Computed values

* Mg2MnSc2S6 in C2/m, at 300 K: r2SCAN meta-GGA lattice thermal conductivity 2.8 W/(m K), isotopically pure lattice thermal conductivity 2.8 W/(m K), lattice thermal conductivity in 100 nm grains 2.1 W/(m K), lattice thermal diffusivity 1.5 mm²/s, isochoric heat capacity 1.94 MJ/(m³ K), heat capacity weighted anharmonic linewidth percent of frequency 3.2
* MnHP2O7 in P21/c: r2SCAN+U formation energy -2.20 eV per atom